Formula	Symmetry	Case	Theory	Remark	Result
Bi3SbS6	P21/m	-	r2SCAN+rVV10	-	formation energy from the elements -0.39 eV per atom
Mg4PtZn2	R-3m	-	DFT (r2SCAN)	-	absorptive part of the interband relative permittivity at 3 eV 7.4; absorptive part of the interband relative permittivity at 5 eV 4.0
YPt2AlSi (yttrium platinum aluminum silicide)	P4/nmm, tetragonal	-	DFT (r2SCAN)	-	CIELAB lightness 77; a* value -4; b* (CIELAB color) 15; C* (CIELAB color) 15
Ag2Cu(SeO3)2	C2/m, monoclinic	-	r2SCAN+U+rVV10	-	main component Vzz of the EFG tensor at Ag -11.1 ×10²¹ V/m²; ηQ(Ag) 0.29; main component Vzz of the EFG tensor at Cu -7.26 ×10²¹ V/m²; ηQ(Cu) 0.03; Cu quadrupolar coupling magnitude 38.6 MHz; highest Cu NQR frequency 19.3 MHz
P3121 Se(10-10) on P63/mmc MoSe2(0001)	-	-	r2SCAN+rVV10 with HSE06 band edges	-	band offset VBM(Se) − VBM(MoSe2) -0.0191 eV; band offset CBM(Se) − CBM(MoSe2) 0.155 eV
Li2ThP2 (lithium thorium phosphide)	P-3m1, trigonal	T = 300 K	DFT (r2SCAN)	-	heat-carrier mean free path (median) 60 nm; κ-weighted median phonon speed 2.6 km/s; median relaxation time of heat-carrying phonons 20 ps
Li2EuSiO4	P3_121, trigonal	-	DFT (r2SCAN)	-	square root of the c-axis mean-square displacement (MSD) of Li at 298 K 0.100 Å; root-mean-square displacement of lithium perpendicular to the c axis at 298 K 0.100 Å; square root of the c-axis mean-square displacement (MSD) of Eu at 298 K 0.075 Å; root-mean-square displacement of europium perpendicular to the c axis at 298 K 0.078 Å; square root of the c-axis mean-square displacement (MSD) of Si at 298 K 0.064 Å; root-mean-square displacement of silicon perpendicular to the c axis at 298 K 0.064 Å
GaSbNP	P3m1, trigonal	-	HISS	-	C44 23.61 GPa; ν (Hill average) 0.304; longitudinal sound speed in the polycrystalline material 4.691 km/s; transverse sound velocity vt of the polycrystalline aggregate 2.487 km/s; θD from the mean sound velocity 312.9 K
La4Bi2SeS	Imma	-	r2SCAN+rVV10	-	La 5d orbital occupancy per atom 2.0; La 4f orbital occupancy per atom 0.2; La 4f-band center vs. EF (occupied states) -1.98 eV; Bi 6s orbital occupancy per atom 1.5; Bi 6s-band center vs. EF (occupied states) -10.73 eV; Bi 6p orbital occupancy per atom 3.6
BaAg2Ga	R-3m	-	DFT (r2SCAN)	-	wavelength of the reflectance dip 420 nm; reflectance R(λ_dip) 25 %
AlN(10-10) covered by HgCdO2(100)	-	-	r2SCAN+rVV10	-	work per unit area to separate the interface into two free surfaces 1.28 J/m2; minimum interfacial distance 1.81 Å; interfacial dipole 0.104 eV
BaMgCu2	R-3m	(11-20) surface, 9.0 Å film	DFT (r2SCAN)	-	specific surface energy 0.70 J/m2
In5CuSe6S2	R3m, rhombohedral	using the Sc5CuSe6S2 cell parameters	hybrid DFT (HSE06)	-	calculated VBM–CBM gap 0.68 eV
Pb3Be3S2Se4	Cm, monoclinic	+0.75% uniaxial deformation along [010]	hybrid DFT (HSE06)	-	absorption edge at α = 10 μm⁻¹ 2.525 eV; n(193 nm) 1.988; Im(ñ) at 193 nm 2.042
Li4NbO4	I4/m	-	DFT (r2SCAN)	has imaginary modes; may be too low, without LO-TO splitting	highest phonon frequency ω_max 764 cm^-1
C18H15Br2Sb	Fdd2, orthorhombic	-	r2SCAN+rVV10	-	minimum C–H interatomic distance 1.08 Å; minimum C–C interatomic distance 1.39 Å; minimum C–Sb interatomic distance 2.11 Å; minimum Sb–Br interatomic distance 2.66 Å